Calculated properties

Crystal & Symmetry & Case & experiment & Functional & Remark & Result \\
\hline
Tl$_{3}$Sb$_{2}$AsTe$_{6}$ & No. 12 & - & - & HSE06 & - & theoretical smallest direct band-gap energy E$_{g}$,dir 0.41 eV; theoretical fundamental gap including spin–orbit effects 0.15 eV; theoretical minimum direct band gap with spin-orbit coupling 0.15 eV \\
HfMnSr$_{2}$O$_{6}$ & No. 12 & - & - & r2SCAN+U & - & net spin moment 0.0 μB/atom \\
Ni$_{9}$Mg$_{2}$Ba & No. 166 & - & - & r2SCAN & - & first-neighbor distance r(Ni–Ni) 2.38 Å; shortest Mg–Ni bond length 2.78 Å; shortest Ba–Ni bond length 2.84 Å \\
MgTiN2 & R-3m & - & - & r2SCAN+D3(BJ) & - & volume per atom 10 Å³/atom \\
Pd$_{3}$NiK$_{4}$O$_{8}$ & No. 12 & - & - & r2SCAN+U & - & net spin moment 0.0 μB/atom \\
Ga$_{7}$InAu$_{3}$ & No. 167 & - & - & r2SCAN & - & average net Bader charge per Au atom -0.99 e; average net Bader charge per In atom 0.49 e; average net Bader charge per Ga atom 0.35 e \\
ordered SrIn$_{0.5}$Ga$_{3.5}$ & No. 115 & - & - & r2SCAN & - & 4p orbital population per Ga atom (occupied states) 2.3; band center ε_4p − E$_{F}$ of occupied Ga states -3.41 eV \\
Cu(001)/Mo$_{2}$C(110) (ζ-Fe2N structure) interface & - & - & Cu on Mo2C: work of adhesion 2.5 J/m² (1373 K, liquid metal, nonreactive, contact angle) & r2SCAN+rVV10 & - & work of separation 3.38 J/m2; metal–substrate work of adhesion W$_{a}$ (not exceeding 2σ_metal) 3.38 J/m2; Young's contact angle 47.7 deg; vertical distance across the interface 1.69 Å \\
TiGeSe & P4/nmm & -0.5% uniaxial strain along [100] & - & r2SCAN & - & E(ε) − E(0) 0.287 meV atom⁻¹; uniaxial stress (tension positive) -0.969 GPa \\
NaAlF4 & P21/c & - & - & r2SCAN & - & theoretical E$_{g}$ 8.0 eV \\
C$_{7}$H$_{5}$MgNO$_{5}$ & No. 14 & - & - & r2SCAN+rVV10 & - & Pugh's ratio B/G 2.20; longitudinal sound velocity 5.36 km s⁻¹; transverse wave speed c$_{T}$ 2.85 km s⁻¹; v$_{m}$ 3.19 km s⁻¹; Θ$_{D}$ 446 K; minimum lattice thermal conductivity κ$_{min}$ 1.4 W/(m·K) \\
Pt$_{4}$PdLa & No. 187 & - & - & r2SCAN & - & avg. Bader vol. (La) 20.1 Å^3; avg. Bader vol. (Pd) 15.8 Å^3; avg. Bader vol. (Pt) 18.9 Å^3 \\
ZnIn2SnP4 & I-4 & temperature: 300 & - & Boltzmann equation in r2SCAN+rVV10 & - & average κ$_{lat}$ (r2SCAN+vdW, 300 K) 40.7 W/(m·K); κ$_{lat}$ along the lowest-conductivity axis (T = 300 K, BTE, r²SCAN) 38.49 W/(m·K); κ$_{L}$,max/κ$_{L}$,min at 300 K (r2SCAN, BTE) 1.09; mean relative phonon linewidth at 300 K (BTE, r2SCAN) 0.33 %; wave-like tunneling fraction of the lattice thermal conductivity at 300 K from the Boltzmann transport equation with r2SCAN 0.14 % \\
Zn$_{2}$FeSc$_{3}$ & No. 123 & - & - & r2SCAN & - & d(log moment)/d(log volume) 1.42; bulk modulus B 77.9 GPa \\
Ta$_{4}$SrO$_{11}$ & No. 182 & - & - & r2SCAN & - & axial thermal expansivity (1/a)(da/dT) at 300 K 8.0 ppm/K; axial thermal expansivity (1/b)(db/dT) at 300 K 8.0 ppm/K; c-axis CTE at 300 K -1.7 ppm/K \\
Ti$_{3}$Sc & No. 59 & - & - & r2SCAN & - & energy width ΔE of the hyperbolic window 0.00 eV; absorptive part ε$_{2}$ of the interband dielectric function averaged from 800 to 2500 nm 37 \\
Ba2Mn2Bi2O & P63/mmc & at 600 K & - & r2SCAN+rVV10 & - & median phonon mean free path for heat conduction 16 nm; median v$_{g}$ of heat-carrying phonons 1.6 km s⁻¹; median τ of heat-carrying phonons 11 ps \\
PrZr₂F₁₁ & Ibam, orthorhombic & - & - & r2SCAN & 4f levels left out & E$_{hull}$ 10 meV atom⁻¹; calculated density 4.07 g/cm^3 \\
BaZn$_{2}$P$_{2}$O$_{8}$ & No. 14 & O self-interstitial ($\mathrm{O_{i}}$) & - & r2SCAN with HSE06 band edges & - & zero-phonon transition energy for electron capture by the q = 0 defect 3.11 eV; classical barrier for nonradiative electron capture in the 0 charge state 0.01 eV \\
La3CoO6 & Cmc21 & at 600 K & - & r2SCAN+U & - & cubic force at classical thermal amplitudes (% of harmonic) 26; percent of heat-carrying phonon scattering due to four-phonon processes 12; percentage of κ$_{lat}$ carried by phonon coherences 33 \\
CaRb$_{2}$H$_{4}$ & No. 139 & - & - & r2SCAN & - & vibrational free energy at 50 K 80 meV atom⁻¹; vibrational free energy at 100 K 76 meV atom⁻¹; vibrational free energy at 200 K 61 meV atom⁻¹; vibrational free energy at 298 K 40 meV atom⁻¹; vibrational free energy at 600 K -60 meV atom⁻¹; vibrational free energy at 1000 K -244 meV atom⁻¹ \\
SnMoTe4 & Pmmn & - & - & r2SCAN+rVV10 & - & formation energy per atom 0.0 eV/atom \\
Ni$_{2}$MgCe$_{2}$ & No. 127 & - & - & r2SCAN & - & shear modulus G 26.8 GPa; Young modulus 71.0 GPa; Poisson's coefficient ν 0.33; calculated density 6.88 g/cm^3; bulk modulus B 67.7 GPa; universal anisotropy index A^U 0.24 \\
CoCuTeO$_{6}$ & No. 7 & - & - & r2SCAN+U & - & pressure derivative of the band gap 19.0 meV/GPa; theoretical band-gap deformation potential dE_g/d ln V -3.76 eV; theoretical direct-gap volume deformation potential a$_{V}$ -3.48 eV; d(log moment)/d(log volume) 1.31; bulk modulus B 197 GPa \\
WTaSi$_{4}$ & No. 129 & (111) face & - & r2SCAN & - & E$_{surf}$ 2.5 J/m2 \\
Pt$_{7}$Co & No. 139 & +0.8% biaxial strain in the (001) plane & - & PBEsol & - & lattice parameter a 3.903 Å; c 15.37 Å; calculated density 20.20 g/cm^3; mean nearest-neighbour distance 2.706 Å; shortest Co–X distance (X in the first shell) 2.688 Å; d$_{max}$ from Co to its first coordination shell 2.760 Å \\
NpSr$_{2}$O$_{5}$ & No. 15 & - & - & r2SCAN+U & - & E$_{hull}$ 0.0 meV atom⁻¹; calculated density 6.36 g/cm^3 \\
NaB$_{4}$O$_{8}$H$_{5}$F$_{2}$ & No. 2 & - & - & r2SCAN & - & E$_{hull}$ 0.0 meV atom⁻¹; atomisation energy per atom 5.21 eV/atom; calculated density 1.97 g/cm^3 \\
Zn$_{6}$Cu$_{2}$Pt & No. 164 & - & - & r2SCAN & - & real dielectric function ε$_{1}$(633 nm) -14; absorptive part ε$_{2}$ of the complex permittivity for 633 nm light 16 \\
SmRbTe$_{2}$ & No. 166 & - & - & r2SCAN+rVV10 & - & root mean square atomic displacement (Rb, ∥ c, 298 K) 0.128 Å; r.m.s. amplitude of thermal vibration of Rb transverse to the c-axis at T = 298 K 0.146 Å; root mean square atomic displacement (Sm, ∥ c, 298 K) 0.117 Å; r.m.s. amplitude of thermal vibration of Sm transverse to the c-axis at T = 298 K 0.103 Å; root mean square atomic displacement (Te, ∥ c, 298 K) 0.109 Å; r.m.s. amplitude of thermal vibration of Te transverse to the c-axis at T = 298 K 0.109 Å \\
Mg2ZnCdO4 & P1 & P1 order & - & HSE06 & - & E$_{onset}$ (α = 10 μm⁻¹) 4.511 eV; spectral reflectance at 589 nm 9.825 %; optical constant n at 589 nm 1.913; Im(ñ) at 589 nm 0.000; optical constant n at 193 nm 2.133; Im(ñ) at 193 nm 0.468 \\
RbMn2Cl5 & Cmcm & - & - & r2SCAN+U+rVV10 & - & average on-site plus induced spin moment μ$_{s}$ per Mn 5 μ_B \\